DFT results

According to G0W0+BSE, ScAlN2 (space group #156) (-2.25% uniaxial deformation along [11-20], cell otherwise fixed) has a binding energy E_b of the lowest-energy direct exciton of 0.313 eV, an E_opt (first bright exciton) of 4.242 eV and a RI at 589 nm (incl. excitons) of 2.491.

At the HSE06+BSE level, alpha-BaHfP2O8 (+1.5% uniaxial deformation along [001], cell otherwise fixed) shows a binding energy E_b of the lowest-energy direct exciton of 1.366 eV, an E_opt (first bright exciton) of 5.650 eV and a RI at 589 nm (incl. excitons) of 1.772.

At the HSE06+BSE level, Na2SnTeO6 (space group #146) shows a binding energy E_b of the lowest-energy direct exciton of 0.864 eV and a RI at 589 nm (incl. excitons) of 1.909.

According to HSE06+BSE, La2YLuO6 (space group #14) (remark: doubtful) has a binding energy E_b of the lowest-energy direct exciton of 0.543 eV, an E_opt (first bright exciton) of 5.851 eV and a RI at 589 nm (incl. excitons) of 2.073.